formula & symmetry & case & functional & remark & result \\
\hline
Au3P2 & Cmcm & no spin & r²SCAN+rVV10 & - & density 11.06 g/cm³; cohesive energy 3.72 eV/atom; states at Fermi level 0.172 per eV per atom \\
La6RuIn2 & P-62m & - & r²SCAN & - & calculated band gap 0.00 eV \\
ZrNiGa2 & Cmcm & - & r²SCAN & - & mean Bader charge (Zr) 1.50 e; mean Bader charge (Ni) -0.83 e; mean Bader charge (Ga) -0.34 e \\
TaRhSn & F-43m & - & HSE & - & calculated band gap 1.63 eV \\
PbGe4SiN8 & I-4 & [001] axis strained uniaxially by +0.8% & HSE & - & calculated band gap 2.66 eV \\
alpha-quartz GeO2 & P3121 & Fe substituting for Ge, 1 in 9 & vdW-DF-cx & - & net spin moment of the cell 4 μB; largest spin moment on one atom 3.029 μB \\
ordered MgW0.5Mo0.5 & P4mm & - & MACE-MPA-0 (machine-learned potential) & without LO-TO splitting & highest zone-center phonon 235 cm⁻¹ \\
ordered Sn0.5Si0.5Se2 & P-42c & - & r²SCAN+rVV10 & - & mean Bader charge (Sn) 1.28 e; mean Bader charge (Si) 2.20 e; mean Bader charge (Se) -0.87 e \\